Simulation summary

Compound & Symmetry & Method & Result \\
\hline
YRuSn & P4/nmm & r2SCAN meta-GGA & nearest neighbours (Ru–Sn) 2.70 Å; nearest neighbours (Y–Ru) 2.96 Å \\
KVSe2 & R-3m & r2SCAN meta-GGA & nearest neighbours (V–Se) 2.62 Å; nearest neighbours (K–Se) 3.23 Å \\
BiAlIrO6 (bismuth aluminum iridium oxide) & P-31c, No. 163 & r2SCAN meta-GGA & nearest neighbours (Al–O) 1.90 Å; nearest neighbours (Ir–O) 1.93 Å; nearest neighbours (Bi–O) 2.34 Å \\
Zr6C3N2 & C2/m & r2SCAN meta-GGA & nearest neighbours (Zr–C) 2.22 Å; nearest neighbours (Zr–N) 2.31 Å \\
Mn-Pd-Sn compound MnPd3Sn & C2/c, No. 15 & r2SCAN meta-GGA & nearest neighbours (Mn–Pd) 2.66 Å; nearest neighbours (Pd–Sn) 2.68 Å \\
Mn4GaGe3 (manganese gallium germanide) & R3, No. 146 & r2SCAN meta-GGA & nearest neighbours (Mn–Ge) 2.49 Å; nearest neighbours (Mn–Ga) 2.55 Å \\
Ca-La-Ag compound Ca2LaAg2 & P4/mbm, No. 127 & r2SCAN meta-GGA & nearest neighbours (Ag–Ag) 2.81 Å; nearest neighbours (La–Ag) 3.17 Å; nearest neighbours (Ca–Ag) 3.28 Å \\
Ta-Mo-Rh compound Ta6Mo2Rh & C2/m, No. 12 & r2SCAN meta-GGA & nearest neighbours (Ta–Mo) 2.73 Å; nearest neighbours (Ta–Rh) 2.77 Å \\
Ba4MgIr3O12 (barium magnesium iridium oxide) & R-3m, No. 166 & r2SCAN meta-GGA & nearest neighbours (Ir–O) 1.93 Å; nearest neighbours (Mg–O) 2.08 Å; nearest neighbours (Ba–O) 2.89 Å \\
V-Cr-Rh compound V3CrRh & C2/m, No. 12 & r2SCAN meta-GGA & nearest neighbours (V–Cr) 2.47 Å; nearest neighbours (V–V) 2.51 Å; nearest neighbours (V–Rh) 2.56 Å \\
KPbRhBr6 (potassium lead rhodium bromide) & P-31c, No. 163 & r2SCAN+rVV10 & nearest neighbours (Rh–Br) 2.50 Å; nearest neighbours (Pb–Br) 3.03 Å; nearest neighbours (K–Br) 3.21 Å \\
Mg-Cu-Al compound Mg6Cu2Al & Immm, No. 71 & r2SCAN meta-GGA & nearest neighbours (Cu–Cu) 2.42 Å; nearest neighbours (Cu–Al) 2.61 Å; nearest neighbours (Mg–Cu) 2.62 Å; nearest neighbours (Mg–Al) 2.90 Å \\